| Compound | Symmetry | Case | Functional | Remark | Result |
|---|---|---|---|---|---|
| Ta2MoCrN4 | P-6m2 | - | PBEsol | - | cell volume per atom 9.7 Å^3/atom |
| CsVO3 | Pbcm | - | r²SCAN | - | E_form -2.56 eV per atom |
| GaGeAsSe | P3m1 | - | r²SCAN+rVV10 | - | CBM effective mass 0.26 m0 |
| olivine MgNiSiO4 | - | - | r²SCAN+U | - | incompressibility 149 GPa |
| MnNiCu2 | I4/mmm | - | r²SCAN | - | ħω_p (intraband, unscreened) 6.16 eV; lowest bare plasma energy over all polarisations 5.96 eV; lowest plasmon energy 11.35 eV; −Re(ε)/Im(ε) at a wavelength of 633 nm 0.00; αs (opaque sample) 39 %; daylight transmission at 10 nm thickness 22 % |
| C14H24Cl2N4O10 | P-1 | - | r²SCAN+rVV10 shifted to the HSE06 gap | - | n(589 nm) at 17° from the b axis 1.56; RI at 589 nm (39° from the c axis) 1.73; refractive index at 589 nm in a direction 7° from the a axis 1.76 |
| PbB4O7 | Pmn2_1 | substitutional Cl impurity at the O site (Cl_O), 2a site at (0, 0.76, 0.39) | DD-RSH-CAM | further charges may be stable | (1+/1-) level relative to the valence band maximum 6.31 eV; (1+/1-) level's depth below the conduction band minimum 0.57 eV |
| Ag2MgSiSe4 | I-4 | - | r²SCAN | - | incompressibility 53 GPa |
| CaSiAs2 | I-42d | - | r²SCAN | - | mass per unit volume 3.75 g/cm3; cohesive energy 3.82 eV per atom |
| Nb6RuIn | Pm-3 | - | r²SCAN | - | CIELAB lightness L* 84; colour parameter a* 1; yellowness (b*) 3; chroma in the CIE L*a*b* colour space 3 |
| ScAu2Zn2Ga | P-3m1 | - | r²SCAN | - | magnitude of e²qQ/h at the Zn site 16.1 MHz; highest Zn NQR frequency 4.84 MHz; Ga-site Vzz -9.39 ×10²¹ V/m²; electric field gradient asymmetry η at the gallium nucleus 0.00; magnitude of e²qQ/h at the Ga site 38.8 MHz; highest Ga NQR frequency 19.4 MHz |
| Sr2CaMoO6 | P2_1/c | Mo-on-Ca antisite defect (Mo_Ca) | r²SCAN with HSE06 band edges | further charges may be stable | free-to-bound emission linewidth at 300 K (hole capture in charge state +3) 0.62 eV |
| Ca5MnSe6 | C2/m | - | PBEsol | - | cell volume per atom 24.3 Å^3/atom |
| BaCaSi4 | P6/mmm | superlattice with 1/1 periodicity | AM05 | - | computed electronic band gap 0.00 eV |
| Ta7Nb2 | P-3m1 | - | r²SCAN | - | Ta–Nb nearest-neighbor distance 2.84 Å; NN Ta–Ta separation 2.84 Å |
| double antiperovskite Na6OSI2 | - | - | MACE-MPA-0 (machine-learned potential) | - | E_form -1.27 eV per atom |